DFT results

TaTi2O6 [P312]
functional: r2SCAN meta-GGA
unit cell volume: 97.31 Å³
number of formula units Z: 1